First-principles data

crystal	space group	functional	result
ordered Mg0.75Cd0.25S	No. 215	DFT (r2SCAN)	computed VBM–CBM gap 3.29 eV
C12H12N4NiO4	No. 70	r²SCAN+rVV10	nickel 3d occupation number per atom 8.3; mean energy of the filled nickel 3d states measured from the valence band edge -1.58 eV; carbon 2p occupation number per atom 2.6; mean energy of the filled carbon 2p states measured from the valence band edge -5.71 eV; oxygen 2p occupation number per atom 4.7; mean energy of the filled oxygen 2p states measured from the valence band edge -4.72 eV
Ta2IrPd6	No. 12	DFT (r2SCAN)	abs. cross section per particle volume (small sphere in water, 400–700 nm) 10 μm²/μm³; abs. cross section per particle volume (small sphere in water, 700–1350 nm) 3.9 μm²/μm³
MgRhP	No. 189	DFT (r2SCAN)	Vzz(Mg) 0.37 ×10²¹ V/m²; ηQ(Mg) 0.34; absolute value of the nuclear quadrupole coupling constant of magnesium 1.79 MHz; highest zero-field quadrupole resonance frequency of the Mg nuclei 0.525 MHz; Vzz(Rh) -2.47 ×10²¹ V/m²; ηQ(Rh) 0.42